Simulation summary

C14H8Cl2N2O (P-1) | r2SCAN+rVV10 | electron mass (at 7° from c) 2.5 m_e | electron mass (at 9° from the normal to the bc plane) 4.8 m_e | electron mass (at 5° from the normal to the ac plane) 15 m_e
MnCl4 (P2/c) | r2SCAN+U+rVV10 | electron mass (along [10−1]) 2.0 m_e | electron mass (along [101]) 5.2 m_e | electron mass (along b) 11 m_e
Tl2Cu3(SeO3)6 (P-1) | r2SCAN | electron mass (at 13° from a) 2.6 m_e | electron mass (at 17° from the normal to the ac plane) 16 m_e | electron mass (at 14° from c) 34 m_e
MgIn2HfO6 (R3) | r2SCAN | electron mass (in the ab plane) 0.34 m_e | electron mass (along c) 0.37 m_e